Simulation summary

Crystal; Space group; Case; Method; Remark; Result
Ga2Mn5B2; Cmce, orthorhombic; -; r2SCAN meta-GGA; -; "highest magnetic moment on any atom 2.79 μ_B; μ0M 0.00 T; absolute spin polarisation at the Fermi level 0.00 %; energetic preference for ferromagnetism over the lowest-lying alternative ordering -69 meV per magnetic atom"
AmCuF6; Fm-3m, cubic; -; r2SCAN shifted to the HSE06 gap; -; "α_direct at λ = 589 nm 0.00 per μm; ideal solar cell efficiency for a 0.5 μm thick absorber with direct absorption only 13.8 %"
NpAc3K4Te8; R-3m, rhombohedral; -; r2SCAN+rVV10; -; "per-atom electron population of the occupied K(3p) states 6.0; potassium 3p band centre (filled states only, valence band top at zero) -13.87 eV; per-atom electron population of the occupied Ac(6d) states 1.9; per-atom electron population of the occupied Ac(5f) states 0.4; actinium 5f band centre (filled states only, valence band top at zero) -2.37 eV; per-atom electron population of the occupied Np(6d) states 1.9"
β-Al0.25In0.5Ga1.25O3/β-Ga1.75In0.25O3 heterojunction on a (−201) β-Al0.25In0.5Ga1.25O3 substrate; -; -; a dielectric-dependent hybrid+SOC; this method failed a lab check: barrier for holes; Ev(β-Al0.25In0.5Ga1.25O3) - Ev(β-Ga1.75In0.25O3) 0.188 eV
La4Bi2SbP; P2/m; -; HSE06 hybrid DFT; -; calculated bandgap energy 0.0 eV
Mn4KO8; Cm, monoclinic; -; HSE06 hybrid DFT; -; calculated smallest direct gap 2.11 eV
CuPdSb2; P-3m1, trigonal; -; r2SCAN meta-GGA; -; E_f -0.2 eV per atom
Zr3HgRb2O8; R3m, rhombohedral; -; r2SCAN shifted to the HSE06 gap; -; "direct absorption edge (α = 1 μm⁻¹) 3.95 eV; calculated energy difference ΔE (absorption onset minus band gap) 0.03 eV; direct absorption edge (α = 10 μm⁻¹) 4.30 eV; α_direct at λ = 589 nm 0.00 per μm; ideal solar cell efficiency for a 0.5 μm thick absorber with direct absorption only 0.0 %"
Rb3ClI2; P-3m1; on the lattice of Cs3ClI2; HSE06 hybrid DFT; -; "average nearest-neighbor distance 3.739 Å; average distance from the Rb site to its 6 nearest neighbors 3.777 Å"
Ni3Ti-type Pt3Hf; -; -; the Boltzmann equation for a metal (on r2SCAN's electron-phonon coupling, with PBEsol's spin-orbit correction); -; "r2SCAN electron mean free path at 300 K, including any spin-orbit correction 53.8 nm; ρph(300 K) from r2SCAN with any SOC correction 21.57 uOhm cm; 300 K resistivity of 8-nm-wide square nanowires from r2SCAN, corrected for spin-orbit interaction where applicable 63.5 uOhm cm; electron transport relaxation time τtr at 300 K (Drude model, r2SCAN, incl. any SOC correction) 78.5 fs; electrical resistivity anisotropy ratio (max/min) 1.69; electron-phonon resistivity at 300 K along the direction of highest conductivity 15.72 uOhm cm"
ZrMnSe4; C2/m, monoclinic; absolute temperature 300 K; r2SCAN+rVV10; -; "median free path of the heat carriers 41 nm; median phonon group velocity (heat-carrying modes) 2.1 km/s; thermal-conductivity-weighted median phonon lifetime 17 ps"
NbCo; R-3m; -; r2SCAN meta-GGA; -; "ωp 2.08 eV; root-mean-square Fermi velocity 1.62 ×10⁵ m/s; ρ0 × λ 20.4 ×10⁻¹⁶ Ω m²; ħω_p,min 1.53 eV; maximum plasma energy ħω_p 2.30 eV; ρ × λ (best axis) 17.1 ×10⁻¹⁶ Ω m²"
Pb2RuCl8; C2/m; -; r2SCAN+rVV10; -; "minimum Ru–Cl interatomic distance 2.27 Å; minimum Pb–Cl interatomic distance 2.75 Å"
α-ThSi2-type LaGe2; -; -; r2SCAN meta-GGA; -; "nearest-neighbour Ge–Ge distance 2.54 Å; minimum La–Ge interatomic distance 3.31 Å"
CaLaNi2Pt6B2; Cmmm; -; r2SCAN meta-GGA; -; E_f -0.7 eV per atom
Ni3Co2; R-3m, rhombohedral; -; r2SCAN meta-GGA; metallic, and in good metals electrons carry most of the heat; "B/G ratio 2.15; longitudinal acoustic velocity 6.25 km/s; sound velocity vT (shear mode) 3.35 km/s; average acoustic velocity 3.74 km/s; Debye temperature 508 K; minimum lattice thermal conductivity 1.5 W/m·K"
K2YPuO6; Fm-3m; -; HSE06 hybrid DFT; -; calculated bandgap energy 3.2 eV
PtBa3Ge3; C2/m, monoclinic; -; r2SCAN meta-GGA; -; "ωp 2.22 eV; root-mean-square Fermi velocity 3.90 ×10⁵ m/s; ρ0 × λ 41.7 ×10⁻¹⁶ Ω m²; ħω_p,min 1.15 eV; maximum plasma energy ħω_p 2.79 eV; ρ × λ (best axis) 25.8 ×10⁻¹⁶ Ω m²"
CdNa4Si2Se6; C2, monoclinic; -; r2SCAN meta-GGA; -; "effective mass of electrons along the crystallographic b axis 0.46 m₀; electron effective mass along an axis tilted 3 degrees from [101] 1.2 m₀; electron effective mass along an axis tilted 8 degrees from [10−1] 2.6 m₀"
hexagonal Ru(10-10)/trigonal BaZnO2(10-10) interface; -; -; r2SCAN+rVV10; -; "smallest cross-interface atomic separation 1.93 Å; interfacial dipole 1.07 eV"
GaIn3Te2Se2; R3m, rhombohedral; -; rev-vdW-DF2; -; E_f -0.4 eV per atom
BAsO3; P-3, trigonal; -; r2SCAN+rVV10; -; atomic volume 14 Å³/atom
La2Ru2B2C; C2/m; -; r2SCAN meta-GGA; -; "C_abs/V of a small sphere in water (400–700 nm) 13 μm²/μm³; C_abs/V of a small sphere in water (700–1350 nm) 5.7 μm²/μm³"
P4/mmm CoPt(001) on Fm-3m MgSe(100); -; -; r2SCAN+rVV10 with HSE06 band edges; this method failed a lab check: a barrier's change between two metals on one substrate; "Schottky barrier height for electrons -0.17 eV; Schottky barrier height for holes 2.71 eV"
Fe3Co2; C2/m, monoclinic; biaxially strained by +2.4% in the (001) plane; r2SCAN meta-GGA; -; lowest q = 0 optical phonon frequency ν_opt (minus sign if imaginary) 159.4 cm-1
Zn2SSe; P3m1, trigonal; -; DFT (PBEsol); without LO-TO splitting; highest phonon wavenumber at q = 0 (without LO–TO splitting) 302 cm-1
Au3TaTe4; P-43m; -; DFT-LDA; -; "stiffness matrix element C44 17.14 GPa; νH 0.267; longitudinal sound velocity vl (polycrystalline) 2.510 km/s; speed of sound (shear waves, polycrystal) 1.414 km/s; Debye temperature from elastic constants 153.0 K"
fcc Al(100)/TiSi2(010) [Cmcm] interface; -; -; r2SCAN+rVV10; -; "work of separation per unit area 2.79 J/m2; smallest cross-interface atomic separation 2.65 Å; work function of Al minus that of TiSi2 0.569 eV"
V2FePt3; Cmmm; -; r2SCAN meta-GGA; -; "V 3d contribution to N(EF) in states per eV per V atom 1.00; Fe 3d contribution to N(EF) in states per eV per Fe atom 0.35; Pt 5d contribution to N(EF) in states per eV per Pt atom 0.24"
Zn4PtPdTi2; P-4m2, tetragonal; -; r2SCAN meta-GGA; -; calculated bandgap energy 0.0 eV
Au2Y; Cmcm, orthorhombic; -; r2SCAN meta-GGA; -; "spectral extent of optical hyperbolicity 0.00 eV; mean imaginary dielectric constant ε₂ due to interband transitions at wavelengths of 800 to 2500 nm 43"
C3H3O3F4; C2/c, monoclinic; -; r2SCAN+rVV10; -; "conduction-band effective mass 5° off the bc-plane normal 2.4 m₀; electron effective mass in a direction tilted 5 degrees from the c axis 9.8 m₀; effective mass of electrons along the crystallographic b axis 9.9 m₀"